{"formula": "trigonal Li₂ZrF₆", "xc": "DFT-PBEsol", "volume of the unit cell (9 atoms) [Å³]": 99.53}
{"formula": "Sb₂O₃F₃", "sg": "Amm2", "xc": "r²SCAN+rVV10", "volume of the unit cell (Z = 2) [Å³]": 281.4}
{"formula": "FeNi5", "sg": "Pmmm", "xc": "EAM (force field)", "volume of the unit cell [Å³]": 63.84, "number of formula units Z": 1, "volume per atom [Å³]": 10.64}
{"formula": "La₂AlPb", "sg": "Amm2", "xc": "MACE-MPA-0 (machine-learned potential)", "volume of the unit cell (8 atoms) [Å³]": 252.6}
{"formula": "Tl5Br4F", "sg": "I4/mmm", "xc": "r²SCAN+rVV10", "volume of the unit cell (20 atoms) [Å³]": 649.8}
{"formula": "Ta₂MoSi₆", "sg": "C222", "xc": "DFT-PBEsol", "volume of the unit cell (Z = 2) [Å³]": 252.3}
{"formula": "CoBr₂", "sg": "Pnma", "xc": "r²SCAN+rVV10", "volume of the unit cell [Å³]": 283.3, "number of formula units Z": 4}
{"formula": "NaVN2", "sg": "Fd-3m", "xc": "PET-MAD-S 1.6 (machine-learned potential)", "volume of the unit cell (Z = 8) [Å³]": 545.8}
{"formula": "TaWS3Te", "sg": "Cm", "xc": "rVV10", "volume of the unit cell (Z = 2) [Å³]": 255.3, "volume per atom [Å³]": 21.28}
{"formula": "Au₂Cu", "sg": "P-62m", "xc": "DFT-r2SCAN", "volume of the unit cell (Z = 3) [Å³]": 140.7}
{"formula": "SrPt(PO₄)₂", "sg": "C2/m", "xc": "r²SCAN+rVV10", "volume of the unit cell [Å³]": 299.8, "number of formula units Z": 2}
{"formula": "Ba₂SnTiO₆", "sg": "Amm2", "xc": "rigid-ion Morse (force field)", "remark": "doubtful", "volume of the unit cell (20 atoms) [Å³]": 268.8}
{"formula": "WMn₂Ni", "sg": "P4/mmm", "xc": "DFT-PBEsol", "volume of the unit cell (Z = 1) [Å³]": 46.73}
{"formula": "PbHg₄Te₃Se₂", "sg": "C2/m", "xc": "DFT-HSE06", "volume of the unit cell [Å³]": 545.8, "number of formula units Z": 2}
{"formula": "Ga₂Al₂P₃Sb", "sg": "Cmm2", "xc": "DFT-PBEsol", "volume of the unit cell (16 atoms) [Å³]": 355.7, "volume per atom [Å³]": 22.23}
{"formula": "Rb₂TeO₂F₄", "sg": "I4/m", "xc": "DFT-r2SCAN", "volume of the unit cell [Å³]": 344.1, "number of formula units Z": 2, "volume per atom [Å³]": 19.12}
{"formula": "CdZnTe₂", "sg": "I-42d", "xc": "DFT-PBE", "volume of the unit cell [Å³]": 522.9, "number of formula units Z": 4}
{"formula": "LaYCu₂", "sg": "Fm-3m", "xc": "DFT-r2SCAN", "volume of the unit cell [Å³]": 362.0, "number of formula units Z": 4}
{"formula": "antifluorite K₂PtCl₆", "sg": "Fm-3m", "xc": "DFT-PBEsol", "volume of the unit cell [Å³]": 915.9, "number of formula units Z": 4}
{"formula": "Er₆Pd₂Al", "sg": "Immm", "xc": "DFT-r2SCAN", "volume of the unit cell (36 atoms) [Å³]": 902.5}
{"formula": "CsIrS₂", "sg": "P6₃/mmc", "xc": "DFT-r2SCAN", "volume of the unit cell [Å³]": 179.6, "number of formula units Z": 2, "volume per atom [Å³]": 22.45}
{"formula": "MnIrPt₄Al₂", "sg": "R-3m", "xc": "DFT-PBEsol", "volume of the unit cell (hexagonal axes, Z = 3) [Å³]": 348.6}
{"formula": "Nb₂AuZn₃", "sg": "R-3m", "xc": "DFT-r2SCAN", "volume of the unit cell (hexagonal axes) [Å³]": 279.5, "number of atoms in the cell": 18}
{"formula": "TiIrAl", "sg": "I4mm", "xc": "MACE-MPA-0 (machine-learned potential)", "volume of the unit cell [Å³]": 90.84, "number of formula units Z": 2}